compound  symmetry  case  theory  remark  result
CsLiHgF6  P-31c  -  LDA  doubtful: it includes the strain energy of another functional's geometry  formation energy -2.01 eV per atom
tetragonal Ti2NbCu6Al3  P4/mmm  -1% biaxial strain in the (001) plane  r²SCAN  doubtful  energy relative to the unstrained cell 1.755 meV/atom; mean in-plane stress, positive in tension -1.966 GPa